We ran r²SCAN on Al3NiSc2 (No. 194) (remark: metallic, and in good metals electrons carry most of the heat) and found that its B/G ratio is 1.32, its longitudinal sound velocity is 7.53 km/s, its transverse sound velocity is 4.62 km/s, its Debye velocity is 5.10 km/s, its Debye temperature is 595 K and its minimum lattice thermal conductivity is 1.4 W/m·K.

We ran r²SCAN on NbZn4Zr (No. 216) (remark: metallic, and in good metals electrons carry most of the heat) and found that its B/G ratio is 1.72, its longitudinal sound velocity is 5.44 km/s, its transverse sound velocity is 3.11 km/s, its Debye velocity is 3.46 km/s, its Debye temperature is 411 K and its minimum lattice thermal conductivity is 1.0 W/m·K.

We ran r²SCAN on Er2PbS4 (No. 62) and found that its B/G ratio is 1.95, its longitudinal sound velocity is 3.90 km/s, its transverse sound velocity is 2.15 km/s, its Debye velocity is 2.40 km/s, its Debye temperature is 247 K and its minimum lattice thermal conductivity is 0.55 W/m·K.

When Y4NiPt3 (Pm) is calculated with r²SCAN (remark: metallic, and in good metals electrons carry most of the heat), the B/G ratio is 3.26, the longitudinal sound velocity is 3.88 km/s, the transverse sound velocity is 1.81 km/s, the Debye velocity is 2.04 km/s, the Debye temperature is 218 K and the minimum lattice thermal conductivity is 0.54 W/m·K.